| Compound | Symmetry | Theory | Result |
|---|---|---|---|
| Ti<sub>4</sub>Ru<sub>5</sub>Ga | P4/mmm, tetragonal | DFT (r2SCAN) | bulk elastic modulus 230 GPa |
| RbInTe<sub>2</sub> | I4/mcm, tetragonal | hybrid DFT (HSE06) | calculated direct band gap 2.17 eV |
| LaIrCo2 | C2/m | hybrid DFT (HSE06) | DOS near E<sub>F</sub> (about ±0.2 eV) 0.347 states/eV per atom; spin polarization around the Fermi energy 4.71 %; largest atomic spin magnetic moment 2.063 μB |
| GaBAs2 | R3m | MACE-MPA-0 (machine-learned potential) | lowest optical phonon frequency at Γ (imaginary shown as negative) 85.32 cm⁻¹ |
| Heusler ScPd<sub>2</sub>Pb | - | DFT (r2SCAN) | intensity reflection coefficient at 450 nm 37 %; intensity reflection coefficient at 550 nm 39 %; intensity reflection coefficient at 633 nm 54 %; intensity reflection coefficient at 650 nm 58 % |
| LaFeNi<sub>2</sub> | P6<sub>3</sub>/mmc, hexagonal | DFT (r2SCAN) | magnetization M 0.00 μB/atom |
| CrB-type TaB | - | HSE06+SOC | Seebeck coefficient S<sub>a</sub> of the undoped material at 300 K -11 uV/K; Seebeck coefficient S<sub>a</sub> of the undoped material at 600 K -20 uV/K; Seebeck coefficient S<sub>a</sub> of the undoped material at 900 K -27 uV/K; intrinsic Seebeck coefficient along the b axis at 300 K -16 uV/K; intrinsic Seebeck coefficient along the b axis at 600 K -30 uV/K; intrinsic Seebeck coefficient along the b axis at 900 K -42 uV/K |
| Y<sub>2</sub>In<sub>2</sub>Se | R-3m, rhombohedral | PET-OMat-S (machine-learned potential) | lowest optical phonon frequency at Γ (imaginary shown as negative) 101.9 cm⁻¹ |